Mg2Cd3TeS4 (space group I-4m2); r2SCAN and r2SCAN+rVV10; highest longitudinal-optic (LO) polar mode frequency: 377 1/cm
Cu2 O4 Sr1 (space group I4₁/a); r2SCAN meta-GGA; highest longitudinal-optic (LO) polar mode frequency: 682 1/cm
Ag1 Ga1 Ge1 Se4 (space group I4̄); r2SCAN and r2SCAN+rVV10; highest longitudinal-optic (LO) polar mode frequency: 292 1/cm